First-principles data

Crystal & Space group & Functional & Bulk modulus [GPa] \\
\hline
Mn3Co4Ga & R-3m, rhombohedral & r²SCAN & 174 \\
Y7Fe2Te2 & Imm2, orthorhombic & r²SCAN & 57 \\
Mo3Pt2N & P4_132, cubic & r²SCAN & 318 \\
Hf2SnTiO8 & Cmm2, orthorhombic & SevenNet-0 (machine-learned potential) & 195 \\
Nb2VMn3 & P4/mmm, tetragonal & SOGGA & 250 \\
Ca3Rh2Bi4 & C2/m & r²SCAN+rVV10 & 53 \\
Mg3GaN3 & P6_3/mmc, hexagonal & r²SCAN & 102 \\
Cs2AgBiCl6 double perovskite & Fm-3m, cubic & revPBE & 17 \\
monoclinic Sr2CoWO6 & - & r²SCAN+U & 149 \\
La5O2NS4 & C2/m & r²SCAN & 82 \\
AlAsSiSe & P3m1, trigonal & PET-MAD-S 1.6+D3(BJ) (machine-learned potential) & 36 \\
Ge5S6 & F-43m & r²SCAN & 32 \\
Zn3Al2Ge3P8 & P-4 & r²SCAN & 86 \\
CsNi(CN)2Br & I4/mmm, tetragonal & r²SCAN & 34 \\
Mn2CuAl3 & Cmmm & r²SCAN & 109 \\
Sc4Nb5C4N5 & P6_3mc, hexagonal & r²SCAN & 264 \\